compound, symmetry, method, remark, result
BiCu₂O₂(PO₄), Pnma, DFT-r2SCAN, -, elastic constant (C11) 141 GPa; elastic constant (C12) 65.2 GPa; elastic constant (C13) 69.6 GPa; elastic constant (C22) 285 GPa; elastic constant (C23) 81.1 GPa; elastic constant (C33) 167 GPa
Fe3IrSi4, R3, DFT-r2SCAN, -, elastic constant (C11) 344 GPa; elastic constant (C12) 113 GPa; elastic constant (C13) 119 GPa; elastic constant (C33) 366 GPa; elastic constant (C44) 109 GPa; elastic constant (C14) -21.2 GPa
CoInTiSe3, P21/m, DFT-r2SCAN, -, elastic constant (C11) 44.2 GPa; elastic constant (C12) 9.9 GPa; elastic constant (C13) 18.6 GPa; elastic constant (C22) 92.8 GPa; elastic constant (C23) 17.4 GPa; elastic constant (C33) 67.9 GPa
SrMgAl, C2/m, DFT-r2SCAN, -, elastic constant (C44) 31.3 GPa; elastic constant (C55) 17.7 GPa; elastic constant (C66) 22.2 GPa; elastic constant (C15) -5.8 GPa; elastic constant (C25) 8.4 GPa; elastic constant (C35) -8.5 GPa
CuZnF5, P21/c, DFT-r2SCAN, -, elastic constant (C11) 57.1 GPa; elastic constant (C12) 47.0 GPa; elastic constant (C13) 26.0 GPa; elastic constant (C22) 130 GPa; elastic constant (C23) 41.4 GPa; elastic constant (C33) 141 GPa
PtP2O6F2, P-3, r2SCAN+rVV10, -, elastic constant (C15) 0.8 GPa
Y₃IrAl₃SnGe, P-6, DFT-r2SCAN, -, elastic constant (C11) 155 GPa; elastic constant (C12) 49.8 GPa; elastic constant (C13) 63.2 GPa; elastic constant (C33) 200 GPa; elastic constant (C44) 92.3 GPa
AgCu(BF₄)₂, P-3m1, DFT-r2SCAN, elastically unstable, elastic constant (C11) 53.3 GPa; elastic constant (C12) 40.6 GPa; elastic constant (C13) 35.1 GPa; elastic constant (C33) 48.5 GPa; elastic constant (C44) -3.9 GPa; elastic constant (C14) -1.3 GPa